compound & symmetry & case & functional & result \\
\hline
Ca$_{2}$CuAl$_{3}$ & R-3m & - & rev-vdW-DF2 & density of states within about 0.2 eV of the Fermi level 0.518 states/eV per atom \\
LaZn3Al & I4mm & +1.6% uniaxial strain along [110], other dimensions held & HSE06 & density of states within about 0.2 eV of the Fermi level 0.321 states/eV per atom \\
AgCuZn2 & I-4m2 & - & r2SCAN & density of states within about 0.2 eV of the Fermi level 0.220 states/eV per atom; mean Fermi velocity 12.58 10⁵ m/s \\
PbGe9 & I-4m2 & - & HSE06 & density of states within about 0.2 eV of the Fermi level 0.013 states/eV per atom \\